First-principles data

DFT-r2SCAN gives the 121Sb Mössbauer spectrum of BiC$_{2}$SbZr$_{4}$ (P$\bar{6}$m2) an antimony isomer shift referenced to InSb of 0.39 mm/s, a Sb quadrupole coupling constant of 8.44 mm/s, a zz component of the Sb electric-field-gradient tensor in its principal axis system of -19.2 ×10²¹ V/m² and a (V$_{xx}$ − V$_{yy}$)/V$_{zz}$ at the Sb site of 0.00.

r2SCAN+rVV10 predicts that C$_{17}$H$_{15}$NO$_{4}$ (P$\bar{1}$) has an E_above_hull of 180 meV/atom, a cohesive energy E$_{c}$ of 5.17 eV/atom and a ρ$_{calc}$ of 1.47 g cm⁻³.

the learned potential PET-MAD, at its own relaxed structure and not DFT's predicts that CuGa (R$\bar{3}$m) has an equilibrium volume predicted by a machine-learned interatomic potential of 14.70 Å^3/atom, an E$_{f}$ (MLIP energies, MLIP-relaxed geometries) of 0.003 eV/atom and a MLIP energy above competing phases (MLIP-relaxed structures) of 121 meV/atom.

r2SCAN+rVV10 predicts that Cl$_{8}$CsPd$_{2}$ (P2/m) has a plasma frequency ω$_{p}$ of 2.60 eV, a square root of the mean-square Fermi velocity of 8.50 ×10⁵ m/s, a bulk resistivity × electron mean free path of 61.7 ×10⁻¹⁶ Ω m², a minimum plasma frequency of 0.11 eV, a largest principal value of ω$_{p}$ of 4.50 eV and a product of resistivity and electron mean free path along the most favourable axis of 20.6 ×10⁻¹⁶ Ω m².

DFT-r2SCAN gives Ga$_{2}$La$_{4}$Si$_{5}$ (P2/m) a shear modulus μ of 51.5 GPa, a Young's modulus of elasticity of 126 GPa, a transverse contraction ratio of 0.22, a ρ$_{calc}$ of 5.37 g cm⁻³, a bulk modulus of 73.7 GPa and a universal anisotropy index A^U of 0.34.

DFT-HSE06 predicts that CrO$_{8}$RuSr$_{4}$ (Cmmm) has a maximum absolute local magnetic moment on Cr (atomic-sphere integration) of 2.31 μ_B, a maximum absolute local magnetic moment on Ru (atomic-sphere integration) of 1.53 μ_B and a maximum absolute local magnetic moment on O (atomic-sphere integration) of 0.13 μ_B.

BEEF-vdW predicts that magnesium aluminum oxide spinel has a lattice parameter along the a axis of 8.182 Å. In the lab, it shows a = 8.083 Å (spinel, quenched from 1073 K, X-ray diffraction).

r2SCAN with HSE06 band edges gives CuInMg$_{2}$S$_{4}$ (I$\bar{4}$2m) a p-type Fermi-level pinning energy relative to the valence band maximum of 0.80 eV and an n-type doping limit below the CBM of 0.38 eV.

DFT-PBEsol predicts that Sr4ZnIn (P4/mmm) (-1.2% uniaxial strain along [001]) has a lowest zone-centre optic mode frequency (negative when imaginary) of 36.47 cm-1.

DFT-PBEsol predicts that BCY$_{10}$ (C2/m) has a ρ$_{calc}$ of 4.621 g cm⁻³, a mean nearest-neighbour (NN) spacing of 2.969 Å, a lattice parameter along the a axis of 29.79 Å, a b of 3.506 Å, a cell parameter along the c axis of 6.289 Å and a ∠(a, c) of the conventional cell of 93.79 deg.

DFT-HSE06 predicts that C$_{10}$H$_{19}$N$_{2}$O$_{5}$P (P$\bar{1}$) has a theoretical band gap E$_{g}$ of 6.79 eV.

r2SCAN+rVV10 gives tin(II) monofluorophosphate (SnPO$_{3}$F) (P2$_{1}$/c) (300 K) a 3rd-order/2nd-order force ratio in percent for thermal displacements with classical statistics of 14, a percentage share of four-phonon interactions in the scattering of heat-conducting phonons of 20 and a tunnelling contribution as a percentage of thermal conductivity of 14.

r2SCAN with HSE06 band edges predicts that a substitutional Al impurity at the Zn site (Al$_{Zn}$) in AsPSnZn (I2$_{1}$2$_{1}$2$_{1}$) (at the chemical potential limit most favorable to the defect) has a midgap formation energy of 0.25 eV.

DFT-r2SCAN predicts that a neutral Ga-site vacancy (V$_{Ga}$) in Ga$_{2}$Hf$_{6}$Ir (Cmcm) has a M$_{tot}$(with vacancy) − M$_{tot}$(pristine) of 0.00 μ_B.

r2SCAN+U+rVV10 shifted to the HSE06 gap predicts that Cs2TlCrBr6 (Fm-3m) has a direct contribution to the absorption coefficient at 589 nm of 0.00 per μm and an ideal PCE at 0.5 μm absorber thickness (direct transitions only) of 11.5 %.

DFT-HSE06 gives Li4CeCu3F12 (Im-3, cubic) a theoretical energy gap for one spin direction of 4.90 eV.

DFT-r2SCAN predicts that O$_{6}$Ra$_{2}$ThTi (Fm$\bar{3}$m) has an E_above_hull of 67 meV/atom, a cohesive energy E$_{c}$ of 6.48 eV/atom, a ρ$_{calc}$ of 8.64 g cm⁻³ and a formation enthalpy with spin-orbit coupling of -3.424 eV/atom.

PET-OMAD-S (machine-learned potential) gives a substitutional Au impurity at the Pd site (Au$_{Pd}$) (10-fold site) in As$_{4}$Co$_{2}$Pd$_{2}$Ti$_{3}$ (Pm) (1 out of 6) a substitutional energy of 1.06 eV.

DFT-r2SCAN predicts that a substitutional Br impurity at the Te site (Br$_{Te}$) (next to 3 K, 1 Sc and 2 Y) in K$_{2}$ScTe$_{4}$Y (P2/m) (1 out of 16) has a substitutional energy of -0.16 eV.

DFT-r2SCAN gives beta-KSiH3 (Pnma) a relative change in cell parameter a (%) for a relative volume change of 1% of 0.28, an axial strain ε$_{b}$ (%) at a volume strain of 1% of 0.41 and a percent change in lattice parameter c per 1% change in volume of 0.31.

r2SCAN+rVV10 gives Cl$_{6}$Cu$_{2}$Sn (R3) an effective hole mass parallel to the ab plane of 2.8 m_e.

PET-OMat-S (machine-learned potential) gives LiInSeTe (R3m) a lowest zone-centre optic mode frequency (negative when imaginary) of 40.88 cm-1.

DFT-r2SCAN predicts that Ca$_{2}$Ni$_{2}$Zn$_{3}$ (C2/m) has an E$_{f}$ of -0.28 eV/atom.

r2SCAN+rVV10 gives monoclinic cesium tin trichloride an electron effective mass for density of states calculations of 0.93 m_e, an effective DOS N$_{c}$ (T = 300 K) of 2.2e+19 cm⁻³, an energy separation between the two lowest conduction bands of 0.20 eV, a m$_{h}$ of 1.1 m_e, a density-of-states mass m$_{d}$* for holes of 3.0 m_e and an effective density of states in the valence band at 300 K of 1.3e+20 cm⁻³.

DFT-HSE06 predicts that a substitutional Fe impurity at the Ga site (Fe$_{Ga}$) in AuGaS$_{2}$ (Cc) has a charge-state transition level (−1/0) referenced to the VBM of 0.43 eV and a charge-state transition level (−1/0) under the CBM of 1.71 eV.

DFT-r2SCAN gives C$_{5}$Nb$_{5}$Zr (C2/m) a ρ$_{calc}$ of 7.47 g cm⁻³, an energy relative to competing phases of 49 meV/atom, a cohesive energy E$_{c}$ of 7.61 eV/atom and a DOS at E$_{F}$ of 0.33 per eV per atom.

DFT-r2SCAN gives a (110) slab of BaP$_{4}$Pd$_{2}$ (I4/mmm) (terminated by 2 P, with 2 Pd beneath) a vacuum work function of 5.29 eV.

DFT (LDA) gives LiNaMoSe4 (I-4) (remark: doubtful: it relaxed to a cell whose proportions differ from the given one's by over 8%) a theoretical band gap E$_{g}$ of 1.04 eV.

DFT-HSE06 gives a substitutional Mg impurity at the In site (Mg$_{In}$) in AlInSb$_{2}$ (P$\bar{4}$m2) a charge-state transition level (−1/0) referenced to the VBM of 0.03 eV and a charge-state transition level (−1/0) under the CBM of 1.23 eV.

DFT-r2SCAN gives Ba$_{2}$O$_{24}$Ti$_{11}$ (P1) an elastic modulus c$_{45}$ of 6.3 GPa, an elastic modulus c$_{46}$ of 8.0 GPa and an elastic modulus c$_{56}$ of 6.6 GPa.

DFT-r2SCAN gives AgAl$_{4}$Ga$_{3}$Sr$_{2}$ (P$\bar{4}$m2) an imaginary dielectric function ε$_{2}$ (interband only) at 0.5 eV of 36, an imaginary dielectric function ε$_{2}$ (interband only) at 0.75 eV of 31, an imaginary dielectric function ε$_{2}$ (interband only) at 1 eV of 21, an imaginary dielectric function ε$_{2}$ (interband only) at 1.25 eV of 26, an imaginary dielectric function ε$_{2}$ (interband only) at 1.5 eV of 21 and an imaginary dielectric function ε$_{2}$ (interband only) at 2 eV of 27.

DFT-r2SCAN gives AlNiTa$_{4}$ (P4/mcc) a shear modulus μ of 117 GPa and a Young's modulus of elasticity of 296 GPa.